PBEsol gives BaCoZnAl (R3m, #160) (biaxial ε_∥ = +4.5%, (11-20) plane) a near-Fermi-level density of states (DOS, window half-width ≈ 0.2 eV) of 0.814 states/eV per atom, an average v_F of 3.069 10⁵ m/s, a ΔE vs. the undeformed cell of 26.85 meV/atom and an average of the two in-plane principal stresses (tension taken as positive) of 3.955 GPa.

r2SCAN gives K3Ag4F12 (Im-3, #204) a principal EFG component V_zz at the K site of -0.69 ×10²¹ V/m², an EFG asymmetry parameter η at the K site of 0.84, a magnitude of the K quadrupole coupling constant of 1.01 MHz, a highest nuclear quadrupole resonance frequency of potassium of 0.560 MHz, a principal EFG component V_zz at the Ag site of -0.79 ×10²¹ V/m² and an EFG asymmetry parameter η at the Ag site of 0.00.

r2SCAN gives MgMnCr4Se8 (F-43m, #216) (calculated at 300 K) a median heat-carrier MFP of 110 nm, a median group speed of heat-conducting phonon modes of 2.4 km s⁻¹ and a median relaxation time τ of the heat carriers of 45 ps.

r2SCAN gives Ba7Sr (Fm-3m, #225) a shear modulus of elasticity of 3.9 GPa, an E-modulus of 10.2 GPa, a transverse contraction ratio of 0.30, a theoretical density of 3.31 g/cm³, a hydrostatic bulk modulus of 8.4 GPa and an A^U of 7.1.

r2SCAN predicts that AgS2O7 (silver(II) disulfate) (P-1, #2) has a frequency-pressure slope of the highest phonon mode of 7.5 cm-1/GPa, a mode Grüneisen parameter γ(ω_max) of 0.15, a min. Grüneisen γ (modes ≥ 50 cm-1) of -1.2 and a bulk modulus of 27 GPa.

r2SCAN gives Ti4MoCu3 (P4/mmm, #123) an E_f of -0.1 eV atom⁻¹.

r2SCAN gives La2NbO5 (P4/m, #83) (remark: the magnetic order is undecided) a magnetic moment per atom of 0.0 μ_B/atom.

r2SCAN gives Y2Nb4Al3C3 (C2/c) a 4d-projected local density of states at the Fermi level per eV per yttrium atom of 0.64, a 4d-projected local density of states at the Fermi level per eV per niobium atom of 0.82, a 3p-projected local density of states at the Fermi level per eV per aluminum atom of 0.17 and a 2p-projected local density of states at the Fermi level per eV per carbon atom of 0.092.

HSE06 gives BaSb2O4 (C2/m, #12) a calculated VBM–CBM gap of 4.2 eV.

r2SCAN + SOC predicts that holes in BaLaMgSbO6 (F-43m, #216) has a maximum PF/τ at 300 K of 34 ×10¹⁰ W/(m K² s), a maximum PF/τ at 600 K of 56 ×10¹⁰ W/(m K² s) and a maximum PF/τ at 900 K of 67 ×10¹⁰ W/(m K² s).

WC gives Mg2SbH (P4/nmm, #129) an average volume per atom of 18 Å^3/atom.

r2SCAN+U gives Y3VO5(OH)3 (P21/m, #11) a bulk modulus K of 124 GPa.

optB88-vdW predicts that 2-manganese tetraphosphide has an E_f of -0.4 eV atom⁻¹.

r2SCAN predicts that CsKSiF6 (P312) has an E_hull of 60 meV/atom, a crystal binding energy relative to isolated atoms of 4.64 eV atom⁻¹ and a theoretical density of 2.89 g/cm³.

r2SCAN gives Ca3Ag3Al8 (Immm, #71) a wavelength of the dip in R(λ) of 600 nm and a minimum reflectance of the dip of 60 %.

r2SCAN gives Nb2V4Si3C3 (C2/c, #15) a principal EFG component V_zz at the Nb site of -2.11 ×10²¹ V/m², an EFG asymmetry parameter η at the Nb site of 0.40, a magnitude of the Nb quadrupole coupling constant of 16.4 MHz and a highest nuclear quadrupole resonance frequency of niobium of 2.69 MHz.

r2SCAN+rVV10 with HSE06 band edges predicts that a native Zn interstitial (Zn_i) in Zn3BeTe4 (I-42m, #121) (optimal growth conditions for forming the defect) (remark: further charges may be stable) has a defect formation energy at the valence band maximum (q = +2) of 0.52 eV, a defect formation energy at the valence band maximum (q = +1) of 1.63 eV, a defect formation energy at the valence band maximum (q = 0) of 3.05 eV, a defect formation energy at the valence band maximum (q = -1) of 5.45 eV and a defect formation energy at the valence band maximum (q = -2) of 7.71 eV.

r2SCAN+rVV10 with HSE06 band edges gives a film of cubic GaAs(100) on hexagonal CuAlO2(10-10) a valence band offset E_v(GaAs) − E_v(CuAlO2) of 1.94 eV and a conduction band offset E_c(GaAs) − E_c(CuAlO2) of -0.26 eV.

HSE06 + SOC gives BaYCuTe2S (Cmcm, #63) an undoped Seebeck coefficient α at 600 K (scattering rate ∝ DOS) of -431 μV K⁻¹ and an undoped Seebeck coefficient α at 900 K (scattering rate ∝ DOS) of -382 μV K⁻¹.

r2SCAN+U gives Sr2CoNpO6 (P21/c) an E_VBM − E_VBM(opposite spin) of 0.10 eV and an onset of opposite-spin states above the bottom of the conduction band of 0.18 eV.

HSE06 predicts that AlSiSe3 (P-31m) has a calculated monolayer bandgap E_g of 3.17 eV.

HSE06 predicts that Ca2ZnMoO6 (R3) has a calculated VBM–CBM gap of 3.9 eV.

r2SCAN predicts that Be2GeSiN4 (I-4, #82) has a ratio of bulk modulus to shear modulus of 1.31, a longitudinal wave speed c_L of 10.4 km s⁻¹, a speed of sound (transverse waves) of 6.41 km s⁻¹, an average acoustic velocity of 7.07 km s⁻¹, a Debye characteristic temperature of 1022 K and a minimum phonon thermal conductivity of 3.0 W/(m K).

optPBE-vdW gives LaAuTe2 (Pc, #7) an average volume per atom of 38 Å^3/atom.

r2SCAN+rVV10 gives Ge2TeSe (R3m, #160) (calculated at 300 K) a size of cubic forces relative to harmonic forces in per cent for classical thermal motion of 19, a percent of heat-carrying phonon scattering due to four-phonon processes of 11 and a coherence contribution to lattice thermal conductivity in percent of 2.

HSE06 predicts that Ta2NbO8 (P-1, #2) has a calculated VBM–CBM gap of 3.5 eV.

r2SCAN+D3(BJ) gives Zr2PbGeS6Se2 (Cm) an average distance d_avg from Ge to the 3 nearest atoms of 2.411 angstrom and an average distance d_avg from Pb to the 3 nearest atoms of 2.640 angstrom.

r2SCAN + SOC gives holes in HgCd3Se4 (P-43m, #215) (remark: The undoped crystal's own electrons and holes change the coefficient by 10 μV/K or more up to 10¹⁸ per cm³ at 600 K and up to 10¹⁹ at 900 K, and the second set's often at heavier doping and lower temperature too. Those values, of which some even have their sign reversed, hang on the gap, and on giving electrons and holes the same relaxation time. r2SCAN usually makes a gap too narrow. HSE06 gives these bands a gap of 0.94 eV) a maximum power factor per unit relaxation time (PF/τ) for Seebeck magnitudes ≥ 100 μV/K at 300 K of 6.4 ×10¹⁰ W/(m K² s) and a maximum power factor per unit relaxation time (PF/τ) for Seebeck magnitudes ≥ 100 μV/K at 600 K of 27 ×10¹⁰ W/(m K² s).

r2SCAN+rVV10 predicts that (NH4)2S2O8 (P21/c, #14) has a N 2p orbital occupancy per atom of 4.2, a N 2p-band center vs. VBM (occupied states) of -6.58 eV, a H 1s orbital occupancy per atom of 0.4, a H 1s-band center vs. VBM (occupied states) of -6.80 eV, a S 3p orbital occupancy per atom of 1.3 and a S 3p-band center vs. VBM (occupied states) of -5.82 eV.

r2SCAN gives 4H-barium ruthenate (P63/mmc, #194) a largest spin magnetic moment in an atom-centered sphere of 0.94 μB, an average spin splitting in the highest 1 eV of occupied states of 0.019 eV, an average spin splitting in the lowest 1 eV of unoccupied states of 0.003 eV, a largest transport spin polarization of 0.0 % and an energy difference E_non-AM − E_AM between the most stable non-altermagnetic and altermagnetic orders of 9.2 meV per magnetic atom.

As measured, V2O5 (Pmmn) has a density of 3.36 g/cm³ (293 K) and a bulk modulus of 50 GPa. r2SCAN+rVV10 gives α-vanadium(V) oxide a shear modulus of elasticity of 39.8 GPa, an E-modulus of 102 GPa, a transverse contraction ratio of 0.29, a theoretical density of 3.50 g/cm³, a hydrostatic bulk modulus of 47.7 GPa and an A^U of 2.9.

PBEsol gives a (010) surface slab of Cu3GeO4 (thickness: approx. 11 Å, indexing: ordered cell, substitution: Se for outermost O) (remark: doubtful) a near-Fermi-level density of states (DOS, window half-width ≈ 0.2 eV) of 0.348 states/eV per atom.